Task: estimate the r²SCAN result for AuBe8Sn3Si4As16 (space group I-4).
Answer: conventional cell volume 1300 Å³ and number of atoms in the cell 64

Q: What does r²SCAN give for Ho6Ni13Si3 (space group R-3m)?
A: The conventional cell volume (hexagonal axes) is 978.1 Å³ and the number of atoms in the cell is 66.

Q: What does r²SCAN+rVV10 give for ordered CaTe0.5Se0.5 (space group R-3m)?
A: The conventional cell volume (hexagonal axes) is 345.1 Å³, the number of atoms in the cell is 12 and the volume per atom is 28.76 Å³.

Task: estimate the rVV10 result for NbMo2Se2Te4 (space group P3m1).
Answer: conventional cell volume 233.7 Å³, number of atoms in the cell 9 and volume per atom 25.97 Å³

Q: What does PW91 give for gray antimony (Sb)?
A: The conventional cell volume (hexagonal axes) is 191.4 Å³ and the number of atoms in the cell is 6.

Q: What does GGA-PBEsol give for Zr3Pt (space group Pm-3n)?
A: The conventional cell volume is 156.2 Å³, the number of formula units Z is 2 and the volume per atom is 19.53 Å³.

Task: estimate the r²SCAN+U+rVV10 result for PbCuF6 (space group P-1).
Answer: conventional cell volume (Z = 1) 104.8 Å³

Task: estimate the rev-vdW-DF2 result for nitronium nitrate (N2O5) (space group P63/mmc).
Answer: conventional cell volume 162.3 Å³, number of formula units Z 2 and volume per atom 11.59 Å³